Computed values

At the DFT (r2SCAN) level, Y2MgH2 [I4/mmm] shows a ħω_p (r²SCAN) of 3.49 eV, a 300 K resistivity of 8-nm-wide square nanowires calculated with the r²SCAN functional of 31.6 micro-ohm cm, a phonon-limited resistivity at 77 K from the Ziman formula (r2SCAN) of 3.66 micro-ohm cm, a r2SCAN relative temperature coefficient of the electron-phonon resistivity, d(ln ρ)/dT, at 300 K of 0.385 % per K, a r2SCAN Drude scattering time τ at 300 K of 16.0 fs and a ratio of the largest to the smallest principal resistivity calculated with r2SCAN of 2.11.
According to DFT (r2SCAN), KBa4Zn2Al3Bi [P3m1] has a ħω_p (r²SCAN) of 2.12 eV, a phonon-limited resistivity at 77 K from the Ziman formula (r2SCAN) of 10.87 micro-ohm cm, a r2SCAN relative temperature coefficient of the electron-phonon resistivity, d(ln ρ)/dT, at 300 K of 0.36 % per K, a r2SCAN Drude scattering time τ at 300 K of 18.7 fs, a ratio of the largest to the smallest principal resistivity calculated with r2SCAN of 6.74 and a r2SCAN electron-phonon resistivity at 300 K in the lowest-resistivity direction of 41.59 micro-ohm cm.
At the DFT (r2SCAN) level, RbRhP [P4/nmm] shows a ħω_p (r²SCAN) of 3.07 eV, a 300 K resistivity of 8-nm-wide square nanowires calculated with the r²SCAN functional of 32.3 micro-ohm cm, a phonon-limited resistivity at 77 K from the Ziman formula (r2SCAN) of 3.12 micro-ohm cm, a r2SCAN relative temperature coefficient of the electron-phonon resistivity, d(ln ρ)/dT, at 300 K of 0.38 % per K, a r2SCAN Drude scattering time τ at 300 K of 21.8 fs and a resistivity anisotropy ρ_max/ρ_min of 16.64.